DFT results

crystal	space group	system	functional	result
La2Ge3Si	Fmmm	-	DFT (r2SCAN)	formation energy relative to the convex hull 62 meV/atom; energy of cohesion 4.72 eV per atom; D(EF) 0.53 per eV per atom; band value of the electronic specific heat coefficient 7.50 mJ/(mol K²); mass density 6.13 g cm⁻³
yttrium manganese carbide Y₂Mn₂C₃	C2/m	-	DFT (r2SCAN)	formation energy relative to the convex hull 59 meV/atom; energy of cohesion 5.68 eV per atom; D(EF) 0.33 per eV per atom; band value of the electronic specific heat coefficient 5.46 mJ/(mol K²); mass density 5.98 g cm⁻³
Gd3TiO6	R-3	-	PET-OMat, harmonic, at constant volume, on a structure that the potential relaxed and DFT didn't	harmonic vibrational heat capacity at T = 298 K using a machine-learning force field (MLFF) 211 J/(mol K)
calcium rhodium chloride CaRhCl₆	R3̄	+3.38% shear strain between [0001] and [11-20]	PBEsol+DMFT	electronic specific heat coefficient Cel/T 30.496 mJ/(mol K²)
MgFe₃Rh₄ intermetallic	R3̄m	-	DFT (r2SCAN)	formation energy relative to the convex hull 0.0 meV/atom; energy of cohesion 5.03 eV per atom; D(EF) 0.30 per eV per atom; band value of the electronic specific heat coefficient 5.68 mJ/(mol K²); mass density 9.15 g cm⁻³
gold gallium sulfide AuGaS₂	R3̄m	-	DFT (r2SCAN)	vibrational entropy at 50 K 23.2 J/(mol K); vibrational entropy at 100 K 52.4 J/(mol K); vibrational entropy at 200 K 100.0 J/(mol K); vibrational entropy at 298 K 134.4 J/(mol K); vibrational entropy at 600 K 200.0 J/(mol K); vibrational entropy at 1000 K 250.4 J/(mol K)
B19 TiAu	-	-	PBEsol+DMFT	electronic specific heat coefficient Cel/T 15.602 mJ/(mol K²)
Co₄Ni₇Cu intermetallic	P3̄m1	-	DFT (r2SCAN)	formation energy relative to the convex hull 29 meV/atom; energy of cohesion 4.60 eV per atom; D(EF) 0.93 per eV per atom; band value of the electronic specific heat coefficient 26.4 mJ/(mol K²); mass density 9.24 g cm⁻³
barium calcium copper oxide Ba₄CaCu₃O₉	Pm3̄n	-	DFT (r2SCAN)	formation energy relative to the convex hull 15 meV/atom; energy of cohesion 4.87 eV per atom; D(EF) 0.25 per eV per atom; band value of the electronic specific heat coefficient 10.0 mJ/(mol K²); mass density 5.87 g cm⁻³
samarium oxyfluoride (SmOF)	R3̄m	-	DFT (r2SCAN)	vibrational entropy at 50 K 4.2 J/(mol K); vibrational entropy at 100 K 17.4 J/(mol K); vibrational entropy at 200 K 45.9 J/(mol K); vibrational entropy at 298 K 69.3 J/(mol K); vibrational entropy at 600 K 116.7 J/(mol K); vibrational entropy at 1000 K 153.9 J/(mol K)
magnesium arsenide MgAs₄	P4₁2₁2	-	DFT (r2SCAN)	vibrational entropy at 50 K 18.0 J/(mol K); vibrational entropy at 100 K 56.0 J/(mol K); vibrational entropy at 200 K 120.5 J/(mol K); vibrational entropy at 298 K 165.5 J/(mol K); vibrational entropy at 600 K 249.5 J/(mol K); vibrational entropy at 1000 K 312.5 J/(mol K)
magnesium platinum silicide Mg₅Pt₁₀Si₁₆	F4̄3m	-	DFT (r2SCAN)	Cv(50 K) 161 J/(mol K); Cv(100 K) 375 J/(mol K); Cv(200 K) 601 J/(mol K); Cv(298 K) 682 J/(mol K); Cv(600 K) 747 J/(mol K); Cv(1000 K) 763 J/(mol K)
pyrochlore dysprosium titanate (Dy2Ti2O7)	-	-	DFT (r2SCAN)	Cv(50 K) 43 J/(mol K); Cv(100 K) 92 J/(mol K); Cv(200 K) 172 J/(mol K); Cv(298 K) 213 J/(mol K); Cv(600 K) 255 J/(mol K); Cv(1000 K) 267 J/(mol K)
Hg-1212 (Ba₂CaCu₂HgO₆)	P4/mmm	-	DFT (r2SCAN)	Cv(50 K) 65 J/(mol K); Cv(100 K) 142 J/(mol K); Cv(200 K) 222 J/(mol K); Cv(298 K) 257 J/(mol K); Cv(600 K) 287 J/(mol K); Cv(1000 K) 295 J/(mol K)
YNi₃Ga₂ intermetallic	P6̄2m	-	DFT (r2SCAN)	formation energy relative to the convex hull 0.0 meV/atom; energy of cohesion 4.53 eV per atom; D(EF) 0.59 per eV per atom; band value of the electronic specific heat coefficient 8.28 mJ/(mol K²); mass density 7.58 g cm⁻³
ordered Cu₂Te₀.₅Se₂.₅	Pmmn	-	DFT (r2SCAN)	formation energy relative to the convex hull 101 meV/atom; energy of cohesion 3.11 eV per atom; D(EF) 0.64 per eV per atom; band value of the electronic specific heat coefficient 7.50 mJ/(mol K²); mass density 6.15 g cm⁻³; DFT+SOC formation energy -0.064 eV per atom